Computed values

Q: What does r2SCAN-L give for cubic PdCu4Sn (space group F-43m, #216)?
A: The density of states within about 0.2 eV of the Fermi level is 0.482 states/eV per atom.

Task: estimate the r2SCAN meta-GGA result for cubic FeNbF6 (space group Fm-3m, #225) (at 6 GPa) (remark: doubtful: the run may have ended in a false, metastable or unconverged electronic or spin state).
Answer: density of states within about 0.2 eV of the Fermi level 0.534 states/eV per atom and spin polarisation near the Fermi level -100 %

Task: estimate the DFT (PBEsol) result for a (11-20)-oriented slab of Sr2LaTe3 (about 9 Å thick ({110} on the underlying cubic axes), with Ba for the outermost Sr).
Answer: density of states within about 0.2 eV of the Fermi level 0.360 states/eV per atom

Q: What does HSE06 hybrid DFT give for tetragonal Y2TiNbGe2 (space group P-4m2, #115)?
A: The density of states within about 0.2 eV of the Fermi level is 0.382 states/eV per atom, the spin polarisation near the Fermi level is 51.89 % and the largest spin moment on one atom is 0.397 μB.

Q: What does DFT (PBEsol) give for La2Cr2O3S2 (space group I4/mmm) (remark: not the ground state)?
A: The density of states within about 0.2 eV of the Fermi level is 0.498 states/eV per atom, the spin polarisation near the Fermi level is 12.33 % and the largest spin moment on one atom is 1.494 μB.

Task: estimate the MS1 result for the (100) facet of monoclinic NbPd (space group C2/m, #12) (18.1 Å film).
Answer: density of states within about 0.2 eV of the Fermi level 0.807 states/eV per atom

Task: estimate the DFT (PBEsol) result for fluorite-type PtAl2 (space group Fm-3m).
Answer: density of states within about 0.2 eV of the Fermi level 0.394 states/eV per atom and mean Fermi velocity 9.939 10⁵ m/s

Q: What does optB86b-vdW give for hexagonal MnIn (space group P6/mmm, #191) (+2% uniaxial strain along [11-20], other dimensions held)?
A: The density of states within about 0.2 eV of the Fermi level is 1.231 states/eV per atom, the spin polarisation near the Fermi level is -53.76 % and the largest spin moment on one atom is 3.230 μB.

Q: What does HSE06 hybrid DFT give for tetragonal Mg3Y2La (space group P4/mmm, #123)?
A: The density of states within about 0.2 eV of the Fermi level is 1.035 states/eV per atom, the shear modulus (Hill average) is 19.29 GPa, the Young's modulus (Hill average) is 49.62 GPa, the elastic constant C11 is 47.56 GPa, the elastic constant C12 is 33.02 GPa and the elastic constant C13 is 34.28 GPa.

Task: estimate the AM05 result for SrSn5 (space group P6/mmm).
Answer: density of states within about 0.2 eV of the Fermi level 0.465 states/eV per atom

Task: estimate the HSE03 result for hexagonal BaNi (space group P63/mmc, #194).
Answer: density of states within about 0.2 eV of the Fermi level 0.353 states/eV per atom

Q: What does HSE06 hybrid DFT give for tetragonal La3FeSn (space group P4mm, #99)?
A: The density of states within about 0.2 eV of the Fermi level is 0.400 states/eV per atom.

Q: What does AM05 give for cubic Pb2FeBiO6 (space group Fm-3m, #225)?
A: The density of states within about 0.2 eV of the Fermi level is 0.216 states/eV per atom, the spin polarisation near the Fermi level is -83.04 % and the largest spin moment on one atom is 2.353 μB.

Task: estimate the HISS+SOC result for monoclinic AgAu2Al (space group Cm, #8).
Answer: density of states within about 0.2 eV of the Fermi level 0.178 states/eV per atom and mean Fermi velocity 11.68 10⁵ m/s

Q: What does DFT (PBEsol) give for hexagonal AuNiSn (space group P-62m, #189) (+0.8% biaxial strain in the (11-20) plane)?
A: The density of states within about 0.2 eV of the Fermi level is 0.542 states/eV per atom, the energy relative to the unstrained cell is 0.267 meV/atom and the mean in-plane stress, positive in tension is 0.345 GPa.

Task: estimate the r2SCAN meta-GGA result for trigonal Ti4W5 (space group P-3m1, #164) (+2% biaxial strain in the (10-10) plane).
Answer: density of states within about 0.2 eV of the Fermi level 1.295 states/eV per atom, energy relative to the unstrained cell 11.40 meV/atom and mean in-plane stress, positive in tension 4.848 GPa